Computed values

Formula	Theory	Remark	Unit cell volume (Z = 8) [Å³]
spinel MnIn2O4	GGA-PBEsol	not the ground state	733.2